DFT results

According to AMSET without the carriers' screening of phonons (r²SCAN's bands fitted to HSE06's, with spin-orbit coupling), chalcopyrite magnesium germanium diarsenide has an AMSET thermopower at n = 10¹⁹ cm⁻³ and T = 900 K of -359 μV K⁻¹ and a Fröhlich scattering rate for electrons in the pristine material at 900 K of 47.3 per ps. At the AMSET without the carriers' screening of phonons (r²SCAN's bands fitted to HSE06's, with spin-orbit coupling) level, BiZn2Sb3 [P21/c, No. 14] shows an AMSET thermopower at n = 10¹⁹ cm⁻³ and T = 900 K of -317 μV K⁻¹ and a Fröhlich scattering rate for electrons in the pristine material at 900 K of 35.6 per ps.